First-principles data

Task: estimate the optB88-vdW result for RbKCd2As2 in C2/m, No. 12.
Answer: cell volume 368.0 Å³ and number of formula units Z 2

Task: estimate the r2SCAN meta-GGA result for FeRuP2 in Pmc21.
Answer: cell volume (Z = 2) 99.04 Å³ and volume per atom 12.38 Å³

Task: estimate the HSEsol result for RbSb in P2_12_12_1, No. 19.
Answer: cell volume (16 atoms) 667.4 Å³ and volume per atom 41.71 Å³

Task: estimate the GGA-PBEsol result for FrCs2I3Cl6 in C2/m, No. 12.
Answer: cell volume 834.1 Å³, number of formula units Z 2 and volume per atom 34.76 Å³

Q: What does DFT-LDA give for Ge4TeSe3 in R3m?
A: The cell volume (hexagonal axes) is 545.8 Å³, the number of atoms in the cell is 24 and the volume per atom is 22.74 Å³.

Task: estimate the r2SCAN meta-GGA result for HfZr4Zn3 in P4/mmm, No. 123 (remark: doubtful: it relaxed to a cell whose proportions differ from the given one's by over 8%).
Answer: cell volume 156.5 Å³ and number of formula units Z 1

Task: estimate the r2SCAN+rVV10 result for Al(OH)3 in P1, No. 1.
Answer: cell volume 99.82 Å³ and number of formula units Z 2

Task: estimate the r2SCAN meta-GGA result for BiTiRuO6 in P312.
Answer: cell volume 113.9 Å³, number of atoms in the cell 9 and volume per atom 12.65 Å³

Task: estimate the optB88-vdW result for CaCd2Ag2 in I4/mmm, No. 139.
Answer: cell volume 238.0 Å³ and number of atoms in the cell 10

Q: What does r2SCAN meta-GGA give for Cu2P3O10 in P2_1/m, No. 11?
A: The cell volume is 335.7 Å³ and the number of formula units Z is 2.

Q: What does PET-OMAD-S (machine-learned potential) give for TaWGeSi3 in P4mm, No. 99?
A: The cell volume is 85.50 Å³ and the number of atoms in the cell is 6.

Task: estimate the GGA-PBEsol result for HfTaV2C4 in Cmmm, No. 65.
Answer: cell volume 164.5 Å³ and number of atoms in the cell 16

Q: What does r2SCAN meta-GGA give for Cu7Se4 in I4_1/amd, No. 141?
A: The cell volume (44 atoms) is 733.5 Å³ and the volume per atom is 16.67 Å³.

Task: estimate the PBE+U result for CuGaOSe in P3m1.
Answer: cell volume (Z = 1) 68.06 Å³

Q: What does GGA-PBEsol give for Sc4S in R-3m, No. 166?
A: The cell volume (hexagonal axes) is 327.8 Å³, the number of atoms in the cell is 15 and the volume per atom is 21.85 Å³.

Q: What does SevenNet-l3i5 (machine-learned potential) give for TaTiW3 in I4mm, No. 107?
A: The cell volume is 164.4 Å³, the number of atoms in the cell is 10 and the volume per atom is 16.44 Å³.